r2SCAN+U run on BaCuOsO5 [C2/c] finished: Os–O nearest-neighbor distance = 1.87 angstrom, Cu–O nearest-neighbor distance = 1.96 angstrom, Ba–O nearest-neighbor distance = 2.62 angstrom
r2SCAN+rVV10 run on C₂₂H₄₀N₂O₄ [P1̄] finished: H–O nearest-neighbor distance = 1.02 angstrom, C–H nearest-neighbor distance = 1.08 angstrom, C–O nearest-neighbor distance = 1.22 angstrom, C–N nearest-neighbor distance = 1.33 angstrom
r2SCAN run on LaCo₂Sb₂ [I4/mmm] finished: Co–Sb nearest-neighbor distance = 2.49 angstrom, La–Sb nearest-neighbor distance = 3.44 angstrom
r2SCAN run on CaAu₂In₂ [P2₁/m] finished: Au–In nearest-neighbor distance = 2.72 angstrom, Ca–Au nearest-neighbor distance = 3.03 angstrom
r2SCAN+U+rVV10 run on Cs4LiMn3Br12 [Im-3m] finished: Mn–Br nearest-neighbor distance = 2.59 angstrom, Li–Br nearest-neighbor distance = 2.76 angstrom, Cs–Br nearest-neighbor distance = 3.78 angstrom
r2SCAN run on Ba₂(NO₃)(OH)₃ [P6̄2m] finished: H–O nearest-neighbor distance = 0.97 angstrom, N–O nearest-neighbor distance = 1.25 angstrom, Ba–O nearest-neighbor distance = 2.79 angstrom
r2SCAN run on LaScO₂Se [Cmcm] finished: Sc–O nearest-neighbor distance = 2.05 angstrom, La–O nearest-neighbor distance = 2.41 angstrom, La–Se nearest-neighbor distance = 3.18 angstrom
r2SCAN run on YSeS [Immm] finished: d_NN(Se–Se) = 2.39 angstrom, Y–S nearest-neighbor distance = 2.67 angstrom
r2SCAN+U run on Mg₅Ni₃O₈ [R3̄m] finished: Mg–O nearest-neighbor distance = 2.09 angstrom, Ni–O nearest-neighbor distance = 2.10 angstrom
r2SCAN run on Nb₂Co₃Pt₂ [C2/m] finished: Nb–Co nearest-neighbor distance = 2.43 angstrom, Co–Pt nearest-neighbor distance = 2.63 angstrom
r2SCAN run on NaMg4Os2H13 [P63/mmc] finished: Os–H nearest-neighbor distance = 1.68 angstrom, Mg–H nearest-neighbor distance = 2.04 angstrom, Na–H nearest-neighbor distance = 2.35 angstrom
r2SCAN+rVV10 run on CsBaScBr₆ [P3̄1c] finished: Sc–Br nearest-neighbor distance = 2.66 angstrom, Ba–Br nearest-neighbor distance = 3.21 angstrom, Cs–Br nearest-neighbor distance = 3.53 angstrom
r2SCAN+rVV10 run on C6H10O2S [Pnma] finished: C–H nearest-neighbor distance = 1.08 angstrom, d_NN(C–C) = 1.34 angstrom, O–S nearest-neighbor distance = 1.45 angstrom
r2SCAN run on Y₂ScMg₈ [C2/m] finished: d_NN(Mg–Mg) = 3.01 angstrom, Sc–Mg nearest-neighbor distance = 3.03 angstrom, Y–Mg nearest-neighbor distance = 3.25 angstrom
r2SCAN run on Mn₃CoAsP₃ [Pm] finished: Mn–P nearest-neighbor distance = 2.21 angstrom, Co–P nearest-neighbor distance = 2.26 angstrom, Mn–As nearest-neighbor distance = 2.38 angstrom
r2SCAN run on Ca₂PtAu [Amm2] finished: Pt–Au nearest-neighbor distance = 2.80 angstrom, Ca–Pt nearest-neighbor distance = 3.01 angstrom, Ca–Au nearest-neighbor distance = 3.04 angstrom
r2SCAN run on Ca₃Sc₂HfAs₆ [C2/m] finished: Hf–As nearest-neighbor distance = 2.72 angstrom, Sc–As nearest-neighbor distance = 2.76 angstrom, Ca–As nearest-neighbor distance = 2.96 angstrom
r2SCAN+rVV10 run on BiAlSCl4 [I-4] finished: Al–Cl nearest-neighbor distance = 2.12 angstrom, Bi–S nearest-neighbor distance = 2.65 angstrom
r2SCAN+U run on MnAuF₆ [C2/c] finished: Mn–F nearest-neighbor distance = 1.76 angstrom, Au–F nearest-neighbor distance = 2.08 angstrom
r2SCAN+rVV10 run on Rb₂KTlI₄ [P2/m] finished: K–I nearest-neighbor distance = 3.51 angstrom, Tl–I nearest-neighbor distance = 3.51 angstrom, Rb–I nearest-neighbor distance = 3.63 angstrom
r2SCAN run on HfV3In2C2 [P3m1] finished: V–C nearest-neighbor distance = 2.05 angstrom, Hf–C nearest-neighbor distance = 2.23 angstrom, V–In nearest-neighbor distance = 2.92 angstrom
r2SCAN run on Sr₂PdIn₇ [P4̄m2] finished: d_NN(In–In) = 2.80 angstrom, Pd–In nearest-neighbor distance = 2.80 angstrom, Sr–In nearest-neighbor distance = 3.61 angstrom
r2SCAN run on TiTa₂Cr [P4/mmm] finished: Ta–Cr nearest-neighbor distance = 2.67 angstrom, Ti–Ta nearest-neighbor distance = 2.86 angstrom
r2SCAN+rVV10 run on Ba₁₁Ta₆S₂₆ [P1] finished: Ta–S nearest-neighbor distance = 2.23 angstrom, Ba–S nearest-neighbor distance = 2.99 angstrom